Computed values

At the r²SCAN+rVV10 level, MnC6N2H4Br2 [P21, monoclinic] shows a unit cell volume of 437.4 Å³ and a number of formula units Z of 2.
At the PBEsol level, ordered Ta0.5Nb0.5N [P-6, hexagonal] shows a cell volume V of 135.0 Å³ and a number of atoms in the cell of 12.